Calculated properties

At the r²SCAN+rVV10 level, Mg7MoSn8Sb16 (space group P-4) shows a conventional cell volume of 1089 Å³ and a number of atoms in the cell of 32.

According to PBE+U, CaV₂P₂O₁₀ (space group Fdd2, No. 43) has a conventional cell volume (Z = 8) of 1381 Å³.

According to vdW-DF2, Na₂ThCl₆ (space group P-31m, No. 162) has a conventional cell volume of 264.6 Å³ and a number of atoms in the cell of 9.

At the GGA-PBE level, LaCo₂GeSi (space group P4/nmm, No. 129) shows a conventional cell volume (10 atoms) of 164.6 Å³.

At the r²SCAN+rVV10 level, SrBi₂O₄ (space group C2/m, No. 12) shows a conventional cell volume (Z = 4) of 497.3 Å³.

At the SevenNet-0 (machine-learned potential) level, FeCo₅ (space group Cm, No. 8) shows a conventional cell volume of 132.2 Å³ and a number of atoms in the cell of 12.

At the r²SCAN level, SrZn₂P₂ (space group P-3m1, No. 164) shows a conventional cell volume of 102.5 Å³ and a number of formula units Z of 1.

According to revPBE+D3, BiCuOSe (space group P4/nmm, No. 129) has a conventional cell volume of 133.5 Å³ and a number of atoms in the cell of 8.